Computed values

PET-OMAD-S (machine-learned potential) run on HfAgGa2 [P4/mmm] finished: unit cell volume = 67.41 Å³, number of atoms in the cell = 4, volume per atom = 16.85 Å³
r2SCAN run on barium copper silicide BaCu2Si3 [Cmcm] finished: unit cell volume = 456.2 Å³, number of atoms in the cell = 24